crystal, symmetry, functional, result
BaIn2ThCl8, Pmmm, r²SCAN+rVV10, Th 5f orbital occupancy per atom 0.6; band center ε_5f − E_VBM of occupied Th states -2.91 eV; Cl 3p orbital occupancy per atom 5.5; band center ε_3p − E_VBM of occupied Cl states -3.05 eV
LaCu4P3, P4/mmm, r2SCAN, N(EF) 0.36 per eV per atom
Ca2Si(001) deposited on Ta2O5(100), -, r²SCAN+rVV10, W_sep 1.37 J/m²; minimum interfacial distance 2.20 Å; interfacial dipole shift -2.02 eV
RhIr2, I4/mmm, r2SCAN, bulk modulus K 345 GPa